compound, symmetry, system, theory, result
NdAsO4, I41/a, -, r2SCAN, rms displacement along one axis at 0 K (Nd) 0.031 Å; rms displacement along one axis at 0 K (As) 0.033 Å; rms displacement along one axis at 0 K (O) 0.056 Å
Ni5CuAl4, P4/mmm, -, r2SCAN, colour CIELAB (L*) 75; colour CIELAB (a*) 5; colour CIELAB (b*) 7; colour CIELAB (C*) 8
Sc₂N, I4₁/amd, -, r2SCAN, "density of states within about 0.2 eV of the Fermi level 0.935 states/eV per atom; Drude plasma energy (mean over directions) 2.459 eV; Drude plasma energy (in the basal plane) 2.240 eV; Drude plasma energy (along c) 2.848 eV; resistivity times mean free path, ρλ (mean over directions) 18.68 10⁻¹⁶ Ω m²; resistivity times mean free path, ρλ (in the basal plane) 19.79 10⁻¹⁶ Ω m²"
CdBeGe₂As₄, I4̄, -, r2SCAN, powder d 137 pm/V; largest d with pump and harmonic polarised alike 187 pm/V; Miller ratio 0.079 pm/V
B₀.₉₆₉Mo₀.₀₃₁P, F4̄3m, disordered solid solution, r2SCAN, volume 11.9 Å³/atom
MnTi₄, I4/m, -, r2SCAN, states at the Fermi level per eV per atom of its element (Ti 3d) 1.07; states at the Fermi level per eV per atom of its element (Mn 3d) 0.33
Au₂Nb, P6/mmm, -, optB88-vdW, energy of formation -0.15 eV/atom
AlMnCl₆, C2, -, r²SCAN+U+rVV10, electron mass within layers 2.7 m_e; electron density of states mass 2.4 m_e; effective density of conduction states at 300 K 9e+19 per cm³; distance to the next conduction band of its spin 4.95 eV; distance to the conduction bottom of the other spin 2.69 eV; hole mass 2.8 m_e